First-principles data

1. orthorhombic SrCd4Al (space group Cmmm, No. 65), wavelength: 532, thickness: 10: DFT (PBEsol) metric chroma (C*) 1, solar absorptivity of a planar surface 29 %, visible light transmittance of a film 10 nm thick 18 %, width of the spectral range with hyperbolic behavior 0.00 eV, polarization-dependent reflectance difference (532 nm) 10 points
2. MgAuGa4 (space group I4/mcm), wavelength: 633, thickness: 10: DFT (PBEsol) metric chroma (C*) 0.00, solar absorptivity of a planar surface 25 %, visible light transmittance of a film 10 nm thick 11 %, width of the spectral range with hyperbolic behavior 0.00 eV, polarization-dependent reflectance difference (633 nm) 11 points, volume-normalized absorption cross-section of a small spherical particle in water, averaged over λ = 400–700 nm 7.3 μm² per μm³